{"formula": "γ-CuTi-type ZrAg", "case": "+3.6% uniaxial strain along [110]", "xc": "rVV10", "average DOS within approximately ±0.2 eV of the Fermi level [states/eV per atom]": 0.600, "Fermi-surface average of vF [10⁵ m/s]": 4.393, "strain energy per atom [meV per atom]": 10.27, "uniaxial normal stress (compression negative) [GPa]": 4.438}
{"formula": "rutile VO2", "sg": "P42/mnm", "xc": "DFT-LDA", "average DOS within approximately ±0.2 eV of the Fermi level [states/eV per atom]": 0.530, "spin polarisation in the vicinity of the Fermi level [%]": 66.63, "max. atomic spin moment ms [Bohr magnetons]": 1.050}
{"formula": "α-WB", "xc": "DFT (PBE)", "average DOS within approximately ±0.2 eV of the Fermi level [states/eV per atom]": 0.314}
{"formula": "TiNbSi2", "sg": "Pmmm, #47", "case": "-1.5% uniaxial strain along [010]", "xc": "DFT-LDA", "average DOS within approximately ±0.2 eV of the Fermi level [states/eV per atom]": 0.585, "Fermi-surface average of vF [10⁵ m/s]": 4.599, "strain energy per atom [meV per atom]": 1.578, "uniaxial normal stress (compression negative) [GPa]": -2.457}
{"formula": "GaSb", "sg": "Cmcm, #63", "xc": "DFT (PBEsol)", "average DOS within approximately ±0.2 eV of the Fermi level [states/eV per atom]": 0.350, "Fermi-surface average of vF [10⁵ m/s]": 10.15, "energy relative to the P4/mmm phase [meV per atom]": -115.3}
{"formula": "B2 ZrRu", "sg": "Pm-3m, #221", "case": "-3% biaxial strain in the (001) plane", "xc": "DFT (PBEsol)", "average DOS within approximately ±0.2 eV of the Fermi level [states/eV per atom]": 0.348, "directionally averaged bare plasma frequency [eV]": 5.367, "in-plane Drude plasma frequency [eV]": 5.441, "ωp ∥ c [eV]": 5.218, "mean ρ0 × λ over crystal directions [10⁻¹⁶ Ω m²]": 12.88, "ρλ perpendicular to the c-axis [10⁻¹⁶ Ω m²]": 13.57}
{"formula": "TaN", "sg": "P-62m, #189", "xc": "DFT (PBEsol)", "average DOS within approximately ±0.2 eV of the Fermi level [states/eV per atom]": 0.095, "directionally averaged bare plasma frequency [eV]": 3.273, "in-plane Drude plasma frequency [eV]": 3.271, "ωp ∥ c [eV]": 3.277, "mean ρ0 × λ over crystal directions [10⁻¹⁶ Ω m²]": 34.30, "ρλ perpendicular to the c-axis [10⁻¹⁶ Ω m²]": 33.27}
{"formula": "YGa2", "sg": "P6/mmm, #191", "case": "on the lattice of YSi2", "xc": "DFT (PBEsol)", "average DOS within approximately ±0.2 eV of the Fermi level [states/eV per atom]": 0.418, "Fermi-surface average of vF [10⁵ m/s]": 6.192}
{"formula": "La2NiSnO6", "sg": "P4/mmm, #123", "xc": "DFT-LDA", "average DOS within approximately ±0.2 eV of the Fermi level [states/eV per atom]": 0.150, "spin polarisation in the vicinity of the Fermi level [%]": 3.06}
{"formula": "breithauptite (NiSb)", "xc": "DFT (PBE)", "average DOS within approximately ±0.2 eV of the Fermi level [states/eV per atom]": 0.514, "Fermi-surface average of vF [10⁵ m/s]": 6.636}
{"formula": "InBiPBr", "case": "2D slab, two layers, turned 180°, Bi over P", "xc": "r2SCAN+D3(BJ)", "remark": "doubtful", "average DOS within approximately ±0.2 eV of the Fermi level [states/eV per atom]": 0.189}
{"formula": "PtCuAl2", "sg": "P4/mmm, #123", "xc": "r2SCAN meta-GGA", "average DOS within approximately ±0.2 eV of the Fermi level [states/eV per atom]": 0.234, "Fermi-surface average of vF [10⁵ m/s]": 10.71, "directionally averaged bare plasma frequency [eV]": 7.548, "in-plane Drude plasma frequency [eV]": 7.277, "ωp ∥ c [eV]": 8.063, "mean ρ0 × λ over crystal directions [10⁻¹⁶ Ω m²]": 9.819}